Simulation summary

When triclinic AsFS$_{5}$ (space group P1, no. 1) is calculated with HSE06+D3(BJ), the directionally averaged hole effective mass (harmonic mean) is 0.571 m_0, the Hill-averaged shear modulus G$_{H}$ is 7.62 GPa, the VRH-averaged elastic modulus E is 20.15 GPa and the VRH Poisson's ratio is 0.322.

We ran r²SCAN on ScSbO4 (space group C2/m) and found that its minimum optical phonon frequency ω$_{min}$ at the Γ point (imaginary modes negative) is 104.3 cm-1, its mean electronic dielectric constant ε$_{∞}$ is 3.654 and its direction-averaged n(0) is 1.911.

We ran HSE on tetragonal BaLaMgO$_{6}$Ru (space group I-4, no. 82) (remark: not the ground state) and found that its computed widest gap in the density of states around E$_{F}$ is 2.270 eV, its computed energy of the lowest unoccupied state relative to the highest occupied state is 2.270 eV and its largest atomic spin magnetic moment is 1.827 Bohr magnetons.

When orthorhombic vanadium tungsten boride VWB$_{2}$ (space group Amm2, no. 38) is calculated with r²SCAN, the maximum ρλ over the transport axes is 11.5 ×10⁻¹⁶ Ω m².